Simulation summary

With SevenNet-l3i5 (machine-learned potential), we obtain for WC-type VN (P-6m2) a unit cell volume (Z = 1) of 17.26 Å³.

With r2SCAN, we obtain for two-layer pseudowollastonite (calcium metasilicate) (C2/c) a unit cell volume (Z = 12) of 791.9 Å³ and a volume per atom of 13.20 Å³.

With MACE-MPA-0+D3(BJ) (machine-learned potential), we obtain for rhombohedral CdTe$_2$Zn (R3m) a unit cell volume (hexagonal axes) of 381.4 Å³ and a number of atoms in the cell of 12.

With rev-vdW-DF2, we obtain for orthorhombic F$_8$InLi$_2$Ni (Cmmm) a unit cell volume (24 atoms) of 270.8 Å³.

With r²SCAN+rVV10, we obtain for monoclinic Se$_3$TeTl$_2$ (C2/c) a unit cell volume (24 atoms) of 709.0 Å³ and a volume per atom of 29.54 Å³.

Calculations on tetragonal Au$_2$BeSe$_4$Si (I$\bar{4}$2m) with PBEsol+U yield a unit cell volume (16 atoms) of 348.5 Å³.

Calculations on Ag3Bi2GeTe6 (C2/m) with r²SCAN+rVV10 yield a unit cell volume of 664.1 Å³ and a number of formula units Z of 2.

With HSE06, we obtain for orthorhombic zinc silicon arsenide (Pna2$_1$) a unit cell volume (16 atoms) of 346.5 Å³.

With HSE06+D3(BJ), we obtain for Lu2BrClI4 (Pm) a unit cell volume of 266.7 Å³, a number of formula units Z of 1 and a volume per atom of 33.33 Å³.

Calculations on MgHfNiZn (F-43m) with PET-OMat-S (machine-learned potential) yield a unit cell volume (Z = 4) of 256.2 Å³.

With r2SCAN, we obtain for triclinic In$_2$IrO$_5$ (P$\bar{1}$) a unit cell volume of 200.5 Å³, a number of formula units Z of 2 and a volume per atom of 12.53 Å³.

With r2SCAN, we obtain for Sm2O(O2)2 (P4/mbm) a unit cell volume (14 atoms) of 193.2 Å³.

With optPBE-vdW, we obtain for La2Pt3ZnSn4 (P-4m2) a unit cell volume of 235.1 Å³, a number of formula units Z of 1 and a volume per atom of 23.51 Å³.

Calculations on Pd2NbAl (P4/mmm) with r2SCAN yield a unit cell volume (4 atoms) of 60.36 Å³ and a volume per atom of 15.09 Å³.

With PBE, we obtain for trigonal AgCu$_2$Rh (P3m1) a unit cell volume (4 atoms) of 56.34 Å³.

With rev-vdW-DF2, we obtain for rhombohedral krypton (R$\bar{3}$m) a unit cell volume (hexagonal axes) of 410.1 Å³ and a number of atoms in the cell of 9.

Calculations on ScAg4Sn (F-43m) with PET-OMat-S (machine-learned potential) yield a unit cell volume (Z = 4) of 483.7 Å³.

Calculations on TiZr4N5 (Immm) with r2SCAN yield a unit cell volume of 232.4 Å³ and a number of formula units Z of 2.

Calculations on Ca2ZnPtN (P4/mmm) with mBEEF yield a unit cell volume (Z = 1) of 93.21 Å³.

With PBEsol, we obtain for tetragonal AlBaNbO$_6$Sr (I4/mmm) a unit cell volume of 492.7 Å³ and a number of atoms in the cell of 40.

With HSE06+D3(BJ), we obtain for monoclinic S$_6$Sn$_2$V (C2/m) a unit cell volume of 366.9 Å³, a number of formula units Z of 2 and a volume per atom of 20.38 Å³.

Calculations on monoclinic Cu$_2$LuTe$_4$Y (P2/m) with PBEsol yield a unit cell volume of 210.8 Å³ and a number of atoms in the cell of 8.

With r2SCAN, we obtain for Mo15Os (Pm-3m) a unit cell volume (Z = 1) of 248.6 Å³.

Calculations on hcp lutetium with r²SCAN, at 300 K with vibrations yield a unit cell volume of 59.08 Å³, a number of atoms in the cell of 2 and a volume per atom of 29.54 Å³.